{"formula": "Ga2InSc6S3", "sg": "C2/m, monoclinic", "xc": "MACE-MPA-0 (machine-learned potential)", "volume of the unit cell [Å³]": 478.1, "number of atoms in the cell": 24}
{"formula": "Li3Fe2As3O8", "sg": "Pm", "xc": "r2SCAN+U", "unit cell volume (16 atoms) [Å³]": 185.8}
{"formula": "ZnCuSn2O6", "sg": "R3", "xc": "PBEsol", "unit cell volume (hexagonal axes) [Å³]": 340.9, "number of atoms in the cell": 30}
{"formula": "bytízite (Cu3SbSe3)", "xc": "BEEF-vdW", "unit cell volume (28 atoms) [Å³]": 620.5, "volume per atom [Å³]": 22.16}